DFT results

K2Na2P4O12·2H2O (P-1) was studied in r²SCAN, where its elastic stiffness C44 equals 16.4 GPa, its elastic stiffness C55 equals 16.8 GPa, its elastic stiffness C66 equals 13.9 GPa, its elastic stiffness C14 equals 0.1 GPa, its elastic stiffness C15 equals 1.0 GPa and its elastic stiffness C16 equals 1.7 GPa. Within r²SCAN, Nb2O5 (P212121) is found to have an elastic stiffness C11 of 89.3 GPa, an elastic stiffness C12 of 21.5 GPa, an elastic stiffness C13 of 18.2 GPa, an elastic stiffness C22 of 130 GPa, an elastic stiffness C23 of 49.5 GPa and an elastic stiffness C33 of 128 GPa.